First-principles data

crystal, space group, method, result
Ga2Si2O7, "P21/c, No. 14", DFT (r2SCAN), ⟨q_Bader⟩(Ga) 2.05 e; ⟨q_Bader⟩(Si) 3.34 e; ⟨q_Bader⟩(O) -1.54 e
C8H10FN3O5, "P21, No. 4", r2SCAN+rVV10, ⟨q_Bader⟩(C) 0.88 e; ⟨q_Bader⟩(H) 0.24 e; ⟨q_Bader⟩(O) -1.19 e; ⟨q_Bader⟩(N) -0.94 e; ⟨q_Bader⟩(F) -0.68 e
Ba2MgPd4In3, "P-4m2, No. 115", DFT (r2SCAN), ⟨q_Bader⟩(Ba) 1.27 e; ⟨q_Bader⟩(Mg) 1.39 e; ⟨q_Bader⟩(Pd) -1.13 e; ⟨q_Bader⟩(In) 0.19 e
Mg2FeIr5B2, "P4/mbm, No. 127", DFT (r2SCAN), ⟨q_Bader⟩(Mg) 1.66 e; ⟨q_Bader⟩(Fe) 0.73 e; ⟨q_Bader⟩(Ir) -0.87 e; ⟨q_Bader⟩(B) 0.13 e
Sr2Pt3AgAs4, "P-4m2, No. 115", DFT (r2SCAN), ⟨q_Bader⟩(Sr) 1.45 e; ⟨q_Bader⟩(Pt) -0.75 e; ⟨q_Bader⟩(Ag) 0.02 e; ⟨q_Bader⟩(As) -0.17 e
Au2AlSn2, Cmc21, DFT (r2SCAN), ⟨q_Bader⟩(Au) -1.26 e; ⟨q_Bader⟩(Al) 1.72 e; ⟨q_Bader⟩(Sn) 0.40 e
Ra2HgSb2, "Ibam, No. 72", r2SCAN+rVV10, ⟨q_Bader⟩(Ra) 1.35 e; ⟨q_Bader⟩(Hg) -0.32 e; ⟨q_Bader⟩(Sb) -1.19 e
Ti3NiIr2In2Ga, "Amm2, No. 38", DFT (r2SCAN), ⟨q_Bader⟩(Ti) 1.46 e; ⟨q_Bader⟩(Ni) -0.82 e; ⟨q_Bader⟩(Ir) -1.82 e; ⟨q_Bader⟩(In) 0.02 e; ⟨q_Bader⟩(Ga) 0.03 e
LaIr2Zn9, "I41/amd, No. 141", DFT (r2SCAN), ⟨q_Bader⟩(La) 1.52 e; ⟨q_Bader⟩(Ir) -1.25 e; ⟨q_Bader⟩(Zn) 0.11 e
Rb3Pr2BiS6, "C2/m, No. 12", r2SCAN+rVV10, ⟨q_Bader⟩(Rb) 0.80 e; ⟨q_Bader⟩(Pr) 1.97 e; ⟨q_Bader⟩(Bi) 1.38 e; ⟨q_Bader⟩(S) -1.29 e
Rh2ZrSb, "P63/mmc, No. 194", DFT (r2SCAN), ⟨q_Bader⟩(Rh) -0.98 e; ⟨q_Bader⟩(Zr) 1.75 e; ⟨q_Bader⟩(Sb) 0.21 e
SrCaIrSi, "R3m, No. 160", r2SCAN+rVV10, ⟨q_Bader⟩(Sr) 1.07 e; ⟨q_Bader⟩(Ca) 0.88 e; ⟨q_Bader⟩(Ir) -2.45 e; ⟨q_Bader⟩(Si) 0.49 e
LaHf2Co9, R-3m, DFT (r2SCAN), ⟨q_Bader⟩(La) 1.30 e; ⟨q_Bader⟩(Hf) 1.47 e; ⟨q_Bader⟩(Co) -0.47 e
MnPdPtO6, "P-31c, No. 163", DFT (r2SCAN), ⟨q_Bader⟩(Mn) 1.98 e; ⟨q_Bader⟩(Pd) 1.54 e; ⟨q_Bader⟩(Pt) 1.73 e; ⟨q_Bader⟩(O) -0.88 e
Zn3Rh3O8, "R-3m, No. 166", DFT (r2SCAN), ⟨q_Bader⟩(Zn) 1.35 e; ⟨q_Bader⟩(Rh) 1.45 e; ⟨q_Bader⟩(O) -1.05 e
Ti3ZnB4, "Pmmm, No. 47", DFT (r2SCAN), ⟨q_Bader⟩(Ti) 1.45 e; ⟨q_Bader⟩(Zn) -0.66 e; ⟨q_Bader⟩(B) -0.92 e
Fr2In2As2O, C2/m, r2SCAN+rVV10, ⟨q_Bader⟩(Fr) 0.76 e; ⟨q_Bader⟩(In) 0.98 e; ⟨q_Bader⟩(As) -1.08 e; ⟨q_Bader⟩(O) -1.34 e
Ca3Gd4O9, "R3, No. 146", DFT (r2SCAN), ⟨q_Bader⟩(Ca) 1.57 e; ⟨q_Bader⟩(Gd) 2.07 e; ⟨q_Bader⟩(O) -1.44 e
Mg6Pd5In, "Immm, No. 71", DFT (r2SCAN), ⟨q_Bader⟩(Mg) 1.58 e; ⟨q_Bader⟩(Pd) -1.73 e; ⟨q_Bader⟩(In) -0.83 e
C18H12O4S4, "P-1, No. 2", r2SCAN+rVV10, ⟨q_Bader⟩(C) 0.14 e; ⟨q_Bader⟩(H) 0.09 e; ⟨q_Bader⟩(O) -1.19 e; ⟨q_Bader⟩(S) 0.30 e
CdP2, I4122, DFT (r2SCAN), ⟨q_Bader⟩(Cd) 0.67 e; ⟨q_Bader⟩(P) -0.34 e
RaYAuSe3, "Cmcm, No. 63", r2SCAN+rVV10, ⟨q_Bader⟩(Ra) 1.49 e; ⟨q_Bader⟩(Y) 1.97 e; ⟨q_Bader⟩(Au) -0.23 e; ⟨q_Bader⟩(Se) -1.08 e
CsPbFe2Cl8, "P-1, No. 2", r2SCAN+U+rVV10, ⟨q_Bader⟩(Cs) 0.90 e; ⟨q_Bader⟩(Pb) 1.37 e; ⟨q_Bader⟩(Fe) 1.49 e; ⟨q_Bader⟩(Cl) -0.66 e
Fe(C3H6O)2(SCN)2, "P-1, No. 2", r2SCAN+rVV10, ⟨q_Bader⟩(N) -1.44 e; ⟨q_Bader⟩(H) 0.07 e; ⟨q_Bader⟩(Fe) 1.46 e; ⟨q_Bader⟩(C) 0.34 e; ⟨q_Bader⟩(O) -1.24 e; ⟨q_Bader⟩(S) 0.15 e
ordered Ba1.5Ca0.5TcN3, "P-3m1, No. 164", DFT (r2SCAN), ⟨q_Bader⟩(Ba) 1.48 e; ⟨q_Bader⟩(Ca) 1.54 e; ⟨q_Bader⟩(Tc) 1.18 e; ⟨q_Bader⟩(N) -1.39 e
SrCa2F6, I4/mmm, DFT (r2SCAN), ⟨q_Bader⟩(Sr) 1.71 e; ⟨q_Bader⟩(Ca) 1.70 e; ⟨q_Bader⟩(F) -0.85 e
NaTiSe2, "R-3m, No. 166", DFT (r2SCAN), ⟨q_Bader⟩(Na) 0.85 e; ⟨q_Bader⟩(Ti) 1.63 e; ⟨q_Bader⟩(Se) -1.24 e
CoRh3Ir12, "P4/mmm, No. 123", DFT (r2SCAN), ⟨q_Bader⟩(Co) 0.62 e; ⟨q_Bader⟩(Rh) 0.17 e; ⟨q_Bader⟩(Ir) -0.09 e
K2Fe4Cm2O11, "Cmmm, No. 65", r2SCAN+U, ⟨q_Bader⟩(K) 0.83 e; ⟨q_Bader⟩(Fe) 1.89 e; Bader partial charge averaged over Cm sites 2.19 e; ⟨q_Bader⟩(O) -1.24 e
CuIrTeO6, "C2/c, No. 15", r2SCAN+U, ⟨q_Bader⟩(Cu) 1.30 e; ⟨q_Bader⟩(Ir) 1.85 e; ⟨q_Bader⟩(Te) 3.26 e; ⟨q_Bader⟩(O) -1.07 e
Ti3Mn2Ru, "P4/mmm, No. 123", DFT (r2SCAN), ⟨q_Bader⟩(Ti) 1.21 e; ⟨q_Bader⟩(Mn) -1.03 e; ⟨q_Bader⟩(Ru) -1.56 e
Mg2Zn, "P6222, No. 180", DFT (r2SCAN), ⟨q_Bader⟩(Mg) 1.27 e; ⟨q_Bader⟩(Zn) -2.54 e